First-principles data

| Compound | Symmetry | System | Functional | Result |
|---|---|---|---|---|
| CuMnInTe3 | Cm | (010) surface, ending in CuMnInTe3 over CuMnInTe3 | r2SCAN+rVV10 | moment within spheres of topmost atoms (Mn) 4.36 μB |
| Tl2MnF5·H2O(010) surface | Cmcm | 2 F termination above 2 Tl | r2SCAN+U+rVV10 | moment within spheres of topmost atoms (Mn) 3.25 μB |
| NiCoCr4S8(110) surface | F-43m | a half-occupied layer of S termination above a half-occupied layer of Cr, a half-occupied layer of S and NiCoCr2S4 | DFT-r2SCAN | moment within spheres of topmost atoms (Cr) 2.62 μB; moment within spheres of topmost atoms (Co) 2.34 μB; moment within spheres of topmost atoms (Ni) 1.13 μB |
| NiSb2F12 | P-1 | (011) surface, ending in F over F and F | r2SCAN+U+rVV10 | moment within spheres of topmost atoms (Ni) 1.76 μB |
| kotoite-type Co3(BO3)2(001) surface | - | Co termination above 2 O | r2SCAN+U | moment within spheres of topmost atoms (Co) 2.49 μB |
| BaW2O6(11-1) surface | C2/m | 2 O termination above W | r2SCAN+U | moment within spheres of topmost atoms (W) 0.35 μB |
| MgCo2Si(100) surface | P4/mmm | a half-occupied layer of Co termination above MgSi | DFT-r2SCAN | moment within spheres of topmost atoms (Co) 1.50 μB |
| Fe7Zn | I4/mmm | (101) surface, ending in half a plane of Zn over Fe | DFT-r2SCAN | moment within spheres of topmost atoms (Fe) 2.98 μB |
| Chevrel-phase YbMo6S8(01-12) surface | - | S termination above a half-occupied layer of S and Mo | DFT-r2SCAN | moment within spheres of topmost atoms (Yb) 0.29 μB |
| TaWO4(111) surface | Cmmm | 2 O termination above TaW | r2SCAN+U | moment within spheres of topmost atoms (W) 1.33 μB |